According to r²SCAN with HSE06 band edges, a titanium antisite on the tin site in O₄Sn₂Ti (space group P4₂/mbc, tetragonal) (remark: further charges may be stable) has a (2+/1+) double donor level above the valence band of 1.12 eV and a (2+/1+) double donor level below the conduction band of 0.83 eV.

According to r²SCAN+rVV10, BaSrAu (space group P3m1) has a visible light transmittance of a 10 nm film of 53 %, a width of the hyperbolic region of 0.00 eV and an average interband contribution to Im(ε) in the 800–2500 nm range of 25.

At the r2SCAN level, the (100) surface of MnIrO4 (space group I41md) shows a work function φ of 6.44 eV.

According to r2SCAN, Ga₃Ge₂RhSc₂Y (space group Amm2, orthorhombic) has an average Y Bader charge of 1.60 e, an average Sc Bader charge of 1.53 e, an average Rh Bader charge of -1.39 e, an average Ga Bader charge of -0.06 e and an average Ge Bader charge of -1.53 e.

According to r2SCAN, Si₅V₆ (space group Ibam, orthorhombic) has an elastic stiffness C44 of 110 GPa, an elastic stiffness C55 of 142 GPa and an elastic stiffness C66 of 132 GPa.

According to RPA+ on HSE06's orbitals, diffusion of interstitial titanium in SZn (zinc-blende, 1+ charge state, unpaired electrons: 3) (remark: If the spin changes on the way, to 1 unpaired electrons, the barrier in r2SCAN could be as low as 1.22 eV; If the spin changes on the way, to 1 unpaired electrons, the barrier in HSE06 could be as low as 1.34 eV; this method missed its lab check) has an E_mig for diffusion in three dimensions of 1.53 eV.

At the PBEsol level, S₂Si (space group Ibam, orthorhombic) shows a theoretical min. direct gap of 2.383 eV.

At the B3PW91 level, Cl₄H₂Si₂ (space group P2₁/c, monoclinic) (at the lattice parameters of Ge₂H₂Cl₄) shows a theoretical min. direct gap of 6.167 eV.

According to r²SCAN+U, Na₂NiO₂ (space group Cmc2₁, orthorhombic) (600 K) has an intragrain lattice thermal conductivity along a for a grain size of 100 nm of 9.0 W m⁻¹ K⁻¹, a lattice thermal conductivity along the b axis within a single 100 nm grain of 2.0 W m⁻¹ K⁻¹ and a lattice thermal conductivity κ_L of an individual 100 nm crystallite along the c axis of 1.7 W m⁻¹ K⁻¹.

According to HSE06, Cm₂Ti₂O₅S₂ (space group I4/mmm, tetragonal) has a theoretical E_gap of 1.89 eV.

According to r²SCAN+rVV10 shifted to the HSE06 gap, Cs₂LiSb₂Ti (space group Ibam, orthorhombic) has a refractive index in the long-wavelength limit of 2.67, a high-frequency dielectric constant of 7.15, an index of refraction n for 589 nm light of 3.37, a long-wavelength birefringence of 0.408, a refractive-index anisotropy at 589 nm of 1.130 and a direct-transition absorption onset at α = 1 × 10⁴ cm⁻¹ of 1.38 eV.

According to LAK, C16 NiZr₂ has a density of states within about 0.2 eV of the Fermi energy of 0.879 states/eV per atom.

At the r2SCAN level, La₃Pt₄Sn₄ (space group Immm, orthorhombic) shows a C_abs/V of a small sphere in water (400–700 nm) of 18 μm²/μm³ and a C_abs/V of a small sphere in water (700–1350 nm) of 8.7 μm²/μm³.

At the PBEsol level, stannite Cu₂GeSe₄Zn shows a density of states within about 0.4 eV of the Fermi energy of 0.124 states/eV per atom and a maximum zone-centre phonon frequency ω_max of the modelled cell of 270.4 cm⁻¹.

According to r²SCAN with HSE06 band edges, a missing oxygen atom in BaO₃Zr (space group R3̄c, rhombohedral) (at the allowed chemical potentials that minimize its formation energy) (remark: further charges may be stable) has a formation energy in the +2 charge state with the Fermi level at the valence band maximum of -6.49 eV, a formation energy in the +1 charge state with the Fermi level at the valence band maximum of -3.20 eV and a formation energy in the 0 charge state with the Fermi level at the valence band maximum of 1.07 eV.

According to r2SCAN, AgCu₂STe (space group P2₁/m, monoclinic) (remark: metallic, and in good metals electrons carry most of the heat) has a bulk-to-shear modulus ratio of 5.21, a longitudinal acoustic velocity of 2.98 km s⁻¹, a transverse sound velocity of 1.17 km s⁻¹, a v_m of 1.32 km s⁻¹, a T_Debye of 147 K and a κ_ph,min of 0.41 W m⁻¹ K⁻¹.

According to r2SCAN, Cs₂O₇P₂Rb₂ (space group C2/m, monoclinic) has a splitting of the top two valence bands of 0.02 eV.

At the r²SCAN+rVV10 level, Ba₄CaSe₅ (space group R3̄m, rhombohedral) shows a bulk-to-shear modulus ratio of 1.73, a longitudinal acoustic velocity of 3.96 km s⁻¹, a transverse sound velocity of 2.26 km s⁻¹, a v_m of 2.51 km s⁻¹, a T_Debye of 231 K and a κ_ph,min of 0.45 W m⁻¹ K⁻¹.

At the EAM (force field) level, Al₂CoNi₅ (space group I4/mmm, tetragonal) shows a lowest optical-branch frequency at the BZ center (negative for an imaginary mode) of 94.74 cm⁻¹.

According to PBEsol, O₈Ta₃ (space group Pmma, orthorhombic) (uniaxially strained by -0.75% along [010]) has a density of states within about 0.4 eV of the Fermi energy of 0.422 states/eV per atom, an energy relative to the unstrained structure of 1.288 meV atom⁻¹ and an applied uniaxial stress (σ > 0 for tension) of -4.203 GPa.

According to r²SCAN+rVV10, Cs₂CuSe₄Ta (space group P1, triclinic) has a mass density of 5.08 g cm⁻³, a signed distance to the hull of all other phases (positive above) of 52 meV atom⁻¹ and a cohesive energy (E_coh) of 4.21 eV per atom.

According to r2SCAN, a neutral Ge vacancy in Ti4Si3Ge (space group P2/m) (32-atom cell) has a mean outward displacement of first-shell atoms from the defect site of -0.035 Å and a largest displacement of a host atom of 0.132 Å.

At the r2SCAN level, Co₃GeZn₂ (space group C2/m, monoclinic) shows a volume of 11.6 A^3/atom.

According to r²SCAN+U, F₄MoTl (space group C2/c, monoclinic) has an average electron effective mass of 0.59 mₑ.